First-principles data

With r2SCAN+U, we obtain for FeLi₄O₁₂Te₂V in P1 an average QTAIM charge of Li of 0.90 e, an average QTAIM charge of Fe of 2.00 e, an average QTAIM charge of V of 2.40 e, an average QTAIM charge of Te of 3.42 e and an average QTAIM charge of O of -1.24 e.

With r2SCANh, we obtain for CdMgSeTe in R3m (pressure: 1 GPa) a computed bandgap of 2.05 eV.